Simulation summary

- SrAgAu2Ga (I-4m2): r²SCAN electrons per atom (filled shells, Ga 4p) 2.4, band centre from the Fermi level (filled shells, Ga 4p) -3.04 eV
- Ga2 In1 La2 (P4/mbm, No. 127): r²SCAN electrons per atom (filled shells, La 5d) 2.1, band centre from the Fermi level (filled shells, La 5d) -1.67 eV, electrons per atom (filled shells, La 4f) 0.1, band centre from the Fermi level (filled shells, La 4f) -1.05 eV, electrons per atom (filled shells, In 5s) 1.1, band centre from the Fermi level (filled shells, In 5s) -5.40 eV
- Br1 C1 N3 Y2 (Cmmm, No. 65): r²SCAN electrons per atom (filled shells, Y 4d) 1.4, band centre from the valence band top (filled shells, Y 4d) -2.92 eV, electrons per atom (filled shells, C 2p) 1.9, band centre from the valence band top (filled shells, C 2p) -6.15 eV, electrons per atom (filled shells, N 2p) 4.0, band centre from the valence band top (filled shells, N 2p) -3.40 eV
- Cu1 La2 Ni3 Sb4 (P-4m2, No. 115): r²SCAN electrons per atom (filled shells, Cu 3d) 9.7, band centre from the Fermi level (filled shells, Cu 3d) -3.49 eV, electrons per atom (filled shells, Sb 5s) 1.6, band centre from the Fermi level (filled shells, Sb 5s) -10.07 eV, electrons per atom (filled shells, Sb 5p) 3.6, band centre from the Fermi level (filled shells, Sb 5p) -3.76 eV
- Cu4 Pt3 Zn1 (Immm, No. 71): r²SCAN electrons per atom (filled shells, Pt 5d) 9.2, band centre from the Fermi level (filled shells, Pt 5d) -3.22 eV, electrons per atom (filled shells, Cu 3d) 9.8, band centre from the Fermi level (filled shells, Cu 3d) -2.67 eV, electrons per atom (filled shells, Zn 3d) 10, band centre from the Fermi level (filled shells, Zn 3d) -7.30 eV
- In2 Mn1 Pd5 (Fmmm, No. 69): r²SCAN electrons per atom (filled shells, Mn 3d) 5.4, band centre from the Fermi level (filled shells, Mn 3d) -3.49 eV, electrons per atom (filled shells, Pd 4d) 9.4, band centre from the Fermi level (filled shells, Pd 4d) -3.00 eV, electrons per atom (filled shells, In 5s) 1.1, band centre from the Fermi level (filled shells, In 5s) -6.60 eV
- C10H15Cl2CrO (P-1, No. 2): r²SCAN+rVV10 electrons per atom (filled shells, Cr 3d) 4.3, band centre from the valence band top (filled shells, Cr 3d) -3.18 eV, electrons per atom (filled shells, H 1s) 0.7, band centre from the valence band top (filled shells, H 1s) -4.92 eV, electrons per atom (filled shells, C 2p) 2.9, band centre from the valence band top (filled shells, C 2p) -4.88 eV
- NdYCu2O4 (P-3m1): r²SCAN electrons per atom (filled shells, Nd 5d) 1.3, band centre from the valence band top (filled shells, Nd 5d) -3.55 eV, electrons per atom (filled shells, Y 4d) 1.2, band centre from the valence band top (filled shells, Y 4d) -3.54 eV, electrons per atom (filled shells, Cu 3d) 9.6, band centre from the valence band top (filled shells, Cu 3d) -0.97 eV
- Pt1 Rh6 W5 (Immm, No. 71): r²SCAN electrons per atom (filled shells, W 5d) 4.8, band centre from the Fermi level (filled shells, W 5d) -3.23 eV, electrons per atom (filled shells, Rh 4d) 8.2, band centre from the Fermi level (filled shells, Rh 4d) -3.39 eV, electrons per atom (filled shells, Pt 5d) 8.8, band centre from the Fermi level (filled shells, Pt 5d) -4.17 eV
- H1 In1 O4 Se1 (P-1, No. 2): r²SCAN electrons per atom (filled shells, In 5s) 0.5, band centre from the valence band top (filled shells, In 5s) -5.39 eV, electrons per atom (filled shells, In 5p) 0.8, band centre from the valence band top (filled shells, In 5p) -3.69 eV, electrons per atom (filled shells, H 1s) 0.3, band centre from the valence band top (filled shells, H 1s) -5.36 eV
- O6 Os1 Rb1 Ru1 (Imma, No. 74): r²SCAN electrons per atom (filled shells, O 2p) 4.8, band centre from the Fermi level (filled shells, O 2p) -4.14 eV
- S1 Te1 Zr1 (P3m1, No. 156): r²SCAN+rVV10 electrons per atom (filled shells, Zr 4d) 2.7, electrons per atom (filled shells, Te 5s) 1.8, band centre from the Fermi level (filled shells, Te 5s) -11.17 eV, electrons per atom (filled shells, Te 5p) 4.3, band centre from the Fermi level (filled shells, Te 5p) -2.65 eV, electrons per atom (filled shells, S 3p) 4.6
- Al1 La2 Pt3 Si4 (P-4m2, No. 115): r²SCAN electrons per atom (filled shells, Al 3p) 2.1, band centre from the Fermi level (filled shells, Al 3p) -4.54 eV, electrons per atom (filled shells, Si 3p) 2.8, band centre from the Fermi level (filled shells, Si 3p) -3.86 eV
- C3 Ga3 Mo4 Y2 (C2/c, No. 15): r²SCAN electrons per atom (filled shells, Ga 4p) 2.3, band centre from the Fermi level (filled shells, Ga 4p) -3.20 eV, electrons per atom (filled shells, C 2p) 3.1, band centre from the Fermi level (filled shells, C 2p) -4.60 eV
- Pt5Ga2 (Pnma): r²SCAN electrons per atom (filled shells, Pt 5d) 9.0, band centre from the Fermi level (filled shells, Pt 5d) -3.38 eV, electrons per atom (filled shells, Ga 4s) 1.2, band centre from the Fermi level (filled shells, Ga 4s) -7.63 eV, electrons per atom (filled shells, Ga 4p) 2.2, band centre from the Fermi level (filled shells, Ga 4p) -4.91 eV
- Ca1 Fe2 H1 O9 P2 (Pbam, No. 55): r²SCAN+U electrons per atom (filled shells, O 2p) 5.1, band centre from the valence band top (filled shells, O 2p) -4.97 eV
- Au2 Ge1 Si1 Y2 (P3m1, No. 156): r²SCAN electrons per atom (filled shells, Y 4d) 2.1, band centre from the Fermi level (filled shells, Y 4d) -3.29 eV, electrons per atom (filled shells, Au 5d) 9.5, band centre from the Fermi level (filled shells, Au 5d) -5.86 eV, electrons per atom (filled shells, Ge 4s) 1.4, band centre from the Fermi level (filled shells, Ge 4s) -9.39 eV
- BaCuAuSn2 (I-4m2): r²SCAN electrons per atom (filled shells, Ba 5p) 6.0, band centre from the Fermi level (filled shells, Ba 5p) -13.59 eV, electrons per atom (filled shells, Cu 3d) 9.8, band centre from the Fermi level (filled shells, Cu 3d) -2.83 eV, electrons per atom (filled shells, Au 5d) 9.7, band centre from the Fermi level (filled shells, Au 5d) -4.92 eV
- C2 Hf3 Zn1 (P63/mmc, No. 194): r²SCAN electrons per atom (filled shells, Hf 5d) 2.9, electrons per atom (filled shells, Zn 3d) 9.9, band centre from the Fermi level (filled shells, Zn 3d) -6.84 eV, electrons per atom (filled shells, C 2p) 3.4, band centre from the Fermi level (filled shells, C 2p) -3.28 eV
- Tl2CuVS4 (Fddd): r²SCAN+rVV10 electrons per atom (filled shells, Tl 6s) 1.9, band centre from the valence band top (filled shells, Tl 6s) -4.27 eV, electrons per atom (filled shells, Tl 6p) 0.9, electrons per atom (filled shells, Cu 3d) 9.6, band centre from the valence band top (filled shells, Cu 3d) -2.26 eV, electrons per atom (filled shells, V 3d) 3.8
- Bi2 F2 O1 Sr2 Ti2 (I4/mmm, No. 139): r²SCAN electrons per atom (filled shells, Bi 6s) 1.8, band centre from the Fermi level (filled shells, Bi 6s) -11.23 eV, electrons per atom (filled shells, Bi 6p) 4.2, band centre from the Fermi level (filled shells, Bi 6p) -2.59 eV, electrons per atom (filled shells, Ti 3d) 2.7, band centre from the Fermi level (filled shells, Ti 3d) -2.39 eV
- Cs2 Mn1 Se3 (Cmcm, No. 63): r²SCAN+rVV10 electrons per atom (filled shells, Cs 5p) 6.0, band centre from the Fermi level (filled shells, Cs 5p) -8.54 eV, electrons per atom (filled shells, Mn 3d) 5.4, band centre from the Fermi level (filled shells, Mn 3d) -3.01 eV, electrons per atom (filled shells, Se 4p) 4.9, band centre from the Fermi level (filled shells, Se 4p) -2.07 eV
- K2Li2ZrO4 (C2/m): r²SCAN electrons per atom (filled shells, K 3p) 6.0, band centre from the valence band top (filled shells, K 3p) -12.57 eV, electrons per atom (filled shells, Zr 4d) 1.8, band centre from the valence band top (filled shells, Zr 4d) -2.45 eV, electrons per atom (filled shells, O 2p) 5.2, band centre from the valence band top (filled shells, O 2p) -1.35 eV
- N3 P1 Sm1 (C2/c, No. 15): r²SCAN electrons per atom (filled shells, Sm 5d) 1.4, band centre from the valence band top (filled shells, Sm 5d) -3.00 eV, electrons per atom (filled shells, P 3p) 1.3, band centre from the valence band top (filled shells, P 3p) -6.35 eV, electrons per atom (filled shells, N 2p) 4.1, band centre from the valence band top (filled shells, N 2p) -3.29 eV
- C10H7FN2O2 (P21, No. 4): r²SCAN+rVV10 electrons per atom (filled shells, C 2p) 2.5, band centre from the valence band top (filled shells, C 2p) -5.29 eV, electrons per atom (filled shells, H 1s) 0.6, band centre from the valence band top (filled shells, H 1s) -6.56 eV, electrons per atom (filled shells, O 2p) 4.6, band centre from the valence band top (filled shells, O 2p) -3.66 eV
- HfRuPtAl (I-4m2): r²SCAN electrons per atom (filled shells, Hf 5d) 2.9, band centre from the Fermi level (filled shells, Hf 5d) -3.56 eV, electrons per atom (filled shells, Ru 4d) 7.5, band centre from the Fermi level (filled shells, Ru 4d) -2.45 eV, electrons per atom (filled shells, Pt 5d) 8.8, band centre from the Fermi level (filled shells, Pt 5d) -4.60 eV
- C5 Ti4 W1 (R-3m, No. 166): r²SCAN electrons per atom (filled shells, Ti 3d) 2.7, band centre from the Fermi level (filled shells, Ti 3d) -3.60 eV, electrons per atom (filled shells, W 5d) 4.6, electrons per atom (filled shells, C 2p) 3.4, band centre from the Fermi level (filled shells, C 2p) -3.83 eV
- Pd4 Si1 Sn1 (Pnma, No. 62): r²SCAN electrons per atom (filled shells, Si 3p) 2.7, band centre from the Fermi level (filled shells, Si 3p) -4.63 eV
- C7H5CuN4S (P21/c, No. 14): r²SCAN+rVV10 electrons per atom (filled shells, Cu 3d) 9.7, band centre from the valence band top (filled shells, Cu 3d) -1.36 eV, electrons per atom (filled shells, C 2p) 2.5, band centre from the valence band top (filled shells, C 2p) -6.25 eV, electrons per atom (filled shells, N 2p) 2.8, band centre from the valence band top (filled shells, N 2p) -6.38 eV
- Ba3Ca5 (Cmmm): r²SCAN electrons per atom (filled shells, Ba 5p) 6.0, band centre from the Fermi level (filled shells, Ba 5p) -14.48 eV
- Ba1 Ge1 Pt1 Zn2 (I4mm, No. 107): r²SCAN electrons per atom (filled shells, Ge 4s) 1.7, band centre from the Fermi level (filled shells, Ge 4s) -8.35 eV, electrons per atom (filled shells, Ge 4p) 3.8, band centre from the Fermi level (filled shells, Ge 4p) -2.54 eV
- Ag5 Bi1 Se4 (C2/m, No. 12): r²SCAN electrons per atom (filled shells, Ag 4d) 9.8, band centre from the valence band top (filled shells, Ag 4d) -4.17 eV, electrons per atom (filled shells, Bi 6s) 2.0, band centre from the valence band top (filled shells, Bi 6s) -10.92 eV, electrons per atom (filled shells, Bi 6p) 2.3, electrons per atom (filled shells, Se 4p) 4.8